Computed values

Formula; Space group; Functional; Remark; Result
Sr2UCu2S5; C2/m; MACE-MPA-0 (machine-learned potential); -; cell volume (20 atoms) 438.0 Å³
MgHg3O4; P-4m2; PBEsol; -; "unit cell volume 127.8 Å³; number of formula units Z 1; volume per atom 15.97 Å³"
Al5P4As; R3m; SevenNet-l3i5 (machine-learned potential); -; "unit-cell volume (hexagonal axes) 638.3 Å³; number of formula units Z 3; volume per atom 21.28 Å³"
Mn3FePd4; P4/mmm; PET-OMat-S (machine-learned potential); not the ground state; "unit cell volume 118.2 Å³; number of formula units Z 1"
Cs2TeBrF6; Fm-3m; optB88-vdW; -; unit-cell volume (Z = 4) 985.2 Å³
Fe5B2Sn; I4/mcm; PBE; -; "unit cell volume 370.2 Å³; number of atoms in the cell 32"
PdF2; Pbcn; r²SCAN; -; "unit cell volume 165.2 Å³; number of formula units Z 4"
Zr2Ta2FeCo; P4212; r²SCAN; -; "unit cell volume 200.2 Å³; number of atoms in the cell 12"
Ga2AlSb3; P3m1; PBE; -; "conventional cell volume 180.5 Å³; number of atoms in the cell 6"
Cu4Sn2Te5S; Cm; r²SCAN; -; "volume of the unit cell 633.1 Å³; number of atoms in the cell 24; volume per atom 26.38 Å³"
vacancy-ordered double perovskite Cs2HfBr6; Fm-3m; LAK; -; unit cell volume (Z = 4) 1297 Å³
AgGaTeS; Cc; HSE06; -; "cell volume V 416.0 Å³; number of atoms in the cell 16"
GdIn16CrAs6Se36; P1; r2SCAN+rVV10; -; conventional cell volume (Z = 1) 1625 Å³
ScAl5N6; P-4m2; MS1; -; "conventional cell volume 133.6 Å³; number of formula units Z 1"
LiFeF6; R-3; HSE06; -; "unit-cell volume (hexagonal axes, Z = 3) 296.1 Å³; volume per atom 12.34 Å³"
Cd2STe; R-3m; PBE; -; "conventional cell volume (hexagonal axes) 296.8 Å³; number of atoms in the cell 12; volume per atom 24.73 Å³"